DFT results

compound; symmetry; method; result
Cs4CaNi3F12; R-3m; r2SCAN+U; "mean Bader charge (Cs) 0.92 e; mean Bader charge (Ca) 1.68 e; mean Bader charge (Ni) 1.46 e; mean Bader charge (F) -0.81 e"
AgCu2NbSe4; P-42m; r2SCAN+rVV10; "mean Bader charge (Ag) 0.25 e; mean Bader charge (Cu) 0.35 e; mean Bader charge (Nb) 1.56 e; mean Bader charge (Se) -0.63 e"